First-principles data

compound, space group, theory, harmonic heat capacity at 298 K by a learned potential [J/(mol K)]
Sn2Nb5Ta, "P-4m2, no. 115", "a learned potential, harmonic, at constant volume, without any electrons' part, on a structure that the potential relaxed and DFT didn't", 191.2